Calculations on AuLa2O2 (#139) with DFT (r2SCAN) yield a modulus of rigidity of 21.5 GPa, an E of 58.5 GPa, a Poisson ratio (ν) of 0.36, a density of 7.93 g cm⁻³, a bulk modulus B of 69.4 GPa and a universal anisotropy index A^U of 5.7.

With DFT (r2SCAN), we obtain for InIrSb (#216) a formation energy of -0.27 eV atom⁻¹.

Calculations on NSc2Y (#166) with DFT (r2SCAN) yield a formation energy of -0.97 eV atom⁻¹.

Calculations on a (001) thin film of AlBiO3 (~10 Å thick, indexed on the ordered crystal's axes, outermost Bi replaced by Ga) with HISS+SOC yield an ionization potential (IP) of 6.30 eV.

Calculations on holes in Ca3AsBr3 (Pm-3m) with r2SCAN+SOC yield a peak τ-scaled power factor σS²/τ at 300 K of 5.1 ×10¹⁰ W/(m K² s), a peak τ-scaled power factor σS²/τ at 600 K of 17 ×10¹⁰ W/(m K² s) and a peak τ-scaled power factor σS²/τ at 900 K of 34 ×10¹⁰ W/(m K² s).

With r2SCAN+rVV10, we obtain for C8H12FNO4S (#2) a conduction-band density-of-states effective mass of 9.5 m0, an effective conduction band density of states (300 K) of 7.3e+20 per cm³, an energy separation to the next conduction band of 0.12 eV, an effective mass of a hole (m*h) of 7.5 m0, a density-of-states mass md* for holes of 7.5 m0 and a VB effective density of states at 300 K of 5.2e+20 per cm³.

With DFT (r2SCAN), we obtain for Ca4Se5Zn (#119) a calculated band gap of 2.47 eV.

With DFT (r2SCAN), we obtain for YPt3P (P4mm) an atomic volume of 17.4 Å3/atom.

Calculations on P6/mmm NbAu2(10-10) on Im-3m W(100), fit 3 with r2SCAN+rVV10 yield a work of interfacial separation of 5.07 J/m², a minimum atom–atom distance between film and substrate of 2.49 Å and a contact potential across the interface of -0.308 eV.

Calculations on rhombohedral potassium niobate (#160) (biaxial ε∥ = +2%, (11-20) plane) with QSGW yield a calculated band gap of 4.93 eV.

With DFT (r2SCAN), we obtain for AgNi4Zr (#216) (biaxial ε∥ = -1.2%, (001) plane) an electron-phonon resistivity at 300 K of 12.1 uOhm cm.

With DFT (r2SCAN), we obtain for Ag4Y2Zn3 (#69) an average partial charge on yttrium by Bader partitioning of 1.66 e, an average partial charge on silver by Bader partitioning of -0.59 e and an average partial charge on zinc by Bader partitioning of -0.32 e.

With r2SCAN+rVV10, we obtain for C12H36AlCl3O6S6 (#148) an average partial charge on aluminum by Bader partitioning of 2.61 e, an average partial charge on hydrogen by Bader partitioning of 0.11 e, an average partial charge on carbon by Bader partitioning of -0.23 e, an average partial charge on oxygen by Bader partitioning of -1.41 e, an average partial charge on sulfur by Bader partitioning of 1.21 e and an average partial charge on chlorine by Bader partitioning of -0.81 e.

Calculations on BaCr2O8Y (#5) with r2SCAN+U yield a modulus of rigidity of 22.6 GPa, an E of 59.4 GPa, a Poisson ratio (ν) of 0.32, a density of 3.68 g cm⁻³, a bulk modulus B of 53.3 GPa and a universal anisotropy index A^U of 0.81.

Calculations on AsLi2NaO4 (#31) with DFT (r2SCAN) yield a density of 3.21 g cm⁻³, an energy relative to competing phases of -9 meV/atom and a crystal binding energy relative to isolated atoms of 4.33 eV atom⁻¹.

With DFT (r2SCAN), we obtain for AgO6RuSb (#15) an Ag-projected spin moment magnitude from a calculation with spin-orbit coupling of 0.35 Bohr magnetons, a Ru-projected spin moment magnitude from a calculation with spin-orbit coupling of 1.37 Bohr magnetons and a spin contribution to the total magnetic moment with SOC of 2.00 μB per formula unit.